r²SCAN+rVV10 predicts that spinel magnesium scandium selenide (Fd3̄m, no. 227) has a unit cell volume (Z = 8) of 1381 Å³.

PBEsol gives trigonal In₄Al₂N₅Sb (P3m1, no. 156) a volume of the unit cell (12 atoms) of 194.9 Å³.

LDA gives tetragonal MgIn₂SiN₄ (I4̄2m, no. 121) a unit-cell volume (16 atoms) of 203.7 Å³ and a volume per atom of 12.73 Å³.

r2SCAN predicts that triclinic CdHg₂ZnS₄ (P1, no. 1) has a cell volume V of 386.2 Å³ and a number of formula units Z of 2.